DFT results

Formula, Space group, System, Method, Energy of substitution [eV]
tetragonal La2CoPd3Ge4, P4mm, "Y_La center (18-fold site), 1 in 8", MACE-MPA-0 (machine-learned potential), 0.17
tetragonal MgY3Ag4, P4/mmm, "Sc_Y center (site 3 of 3), 1 in 12", SevenNet-0 (machine-learned potential), 0.28
tetragonal La2Cu2Ga, P4/mbm, "Ge_Ga center, 1 in 6", DFT (r2SCAN), -0.33
orthorhombic Sc4PdGa3, Pmm2, "Hf_Sc center (next to 7 Ga), 1 in 16", DFT (PBEsol), 0.41